Computed values

Crystal, Space group, System, Theory, κ_L [W m-1 K-1], Lattice contribution to thermal conductivity in the isotopically pure limit [W m-1 K-1], κ_ph with boundary scattering for 100 nm grains [W m-1 K-1], Lattice heat diffusivity [mm²/s], C_V [MJ/(m³ K)], Heat-capacity-weighted anharmonic linewidth (% of frequency)
Ba₄InNbO₈, Cmmm, calculated at 300 K, r²SCAN, 3.0, 3.0, 2.2, 1.4, 2.14, 3.5
BiAuO3, Pnma, at 300 K, r2SCAN+rVV10, 6.3, 6.3, 4.4, 2.7, 2.33, 2.2